We ran PET-OMat-S (machine-learned potential) on orthorhombic Al4NAs3 in Pmm2 and found that its unit cell volume is 155.8 Å³, its number of formula units Z is 1 and its volume per atom is 19.47 Å³.
We ran HSE06 on orthorhombic MgAgZn2Se4 in Ama2 and found that its unit cell volume is 791.2 Å³ and its number of atoms in the cell is 32.
We ran GFN1-xTB (tight binding) on In4PAs3 in Pm and found that its unit cell volume is 221.1 Å³, its number of formula units Z is 1 and its volume per atom is 27.63 Å³.
When In3GaP3Sb in Pm is calculated with PET-MAD-S 1.6 (machine-learned potential), the unit cell volume (8 atoms) is 211.6 Å³ and the volume per atom is 26.45 Å³.
We ran r2SCAN+rVV10 on hexagonal Hf12HgTl2Pb4B6Bi3 in P-6m2 and found that its unit cell volume is 581.8 Å³ and its number of atoms in the cell is 28.
We ran PET-OMAD-S (machine-learned potential) on orthorhombic Ca2PdAu in Amm2 and found that its unit cell volume (8 atoms) is 187.5 Å³ and its volume per atom is 23.44 Å³.
When tetragonal LuRuIn5 in P4/mmm is calculated with MS1, the unit cell volume (7 atoms) is 155.1 Å³.
When tetragonal EuFeCoP2 in I-4m2 is calculated with MACE-MPA-0 (machine-learned potential), the unit cell volume is 147.8 Å³, the number of formula units Z is 2 and the volume per atom is 14.78 Å³.
We ran PBE+D3(BJ) on tetragonal SnZnO2 in P4mm and found that its unit cell volume is 67.26 Å³ and its number of atoms in the cell is 4.
When tetragonal LaOs2Zn2C in P4/mmm is calculated with PET-OMat-S (machine-learned potential), the unit cell volume (Z = 1) is 97.38 Å³ and the volume per atom is 16.23 Å³.
When tetragonal HfTaMg2 in P4/mmm is calculated with PBEsol, the unit cell volume (4 atoms) is 78.23 Å³.
We ran MACE-MPA-0 (machine-learned potential) on tetragonal HfVO4 in P-4m2 and found that its unit cell volume (6 atoms) is 62.99 Å³.
We ran revPBE on cubic Laves phase ZrMo2 and found that its unit cell volume (Z = 8) is 446.2 Å³.
We ran r2SCAN+rVV10 on tetragonal SrHg3 in P4/mbm and found that its unit cell volume (8 atoms) is 215.4 Å³.
When rhombohedral Li7NpS6 in R3 is calculated with r2SCAN, the unit cell volume (hexagonal axes) is 778.3 Å³ and the number of atoms in the cell is 42.
When 27R-SiC in R3m is calculated with MACE-MPA-0 (machine-learned potential), the unit cell volume (hexagonal axes) is 571.1 Å³, the number of formula units Z is 27 and the volume per atom is 10.58 Å³.